{"formula": "YNi₄Mn₃O₁₂ (yttrium nickel manganese oxide)", "sg": "No. 204", "xc": "DFT-r2SCAN", "unit cell volume (Z = 2) [Å³]": 378.0}
{"formula": "Nb₄TaTi₃Si₄ (niobium tantalum titanium silicide)", "sg": "No. 12", "xc": "DFT-r2SCAN", "unit cell volume [Å³]": 382.9, "number of atoms in the cell": 24}